Pt2Ru2GeSi3 (Pm)
functional: r²SCAN
remark: doubtful: the gap is so narrow that the bands may be crossed or inverted
calculated smallest direct gap: 0.266 eV